Calculated properties

Pd$_5$AuSe$_8$ (space group F$\bar{4}$3m, #216) by DFT-r2SCAN → states at Fermi level with spin-orbit coupling 0.49 per eV per atom
MnPo (space group P4/nmm) by DFT-HSE06 → calculated least direct gap 2.00 eV
LaIrSi (space group P4/nmm, #129) by DFT-r2SCAN → field gradient Vzz (La) -7.84 ×10²¹ V/m², field gradient's asymmetry (La) 0.00, quadrupole coupling size (La) 39.1 MHz, highest NQR line (La) 8.37 MHz, field gradient Vzz (Si) -0.198 ×10²¹ V/m², field gradient's asymmetry (Si) 0.00
La$_2$Pd$_4$InGa$_3$ (space group P$\bar{4}$m2, #115) by DFT-r2SCAN → permittivity at 633 nm (ε1) -10, permittivity at 633 nm (ε2) 13